Calculated properties

Crystal	Symmetry	Functional	Unit-cell volume [Å³]	Number of formula units Z	Volume per atom [Å³]
InGaTe2	P4/mmm	RPBE	119.3	1	29.83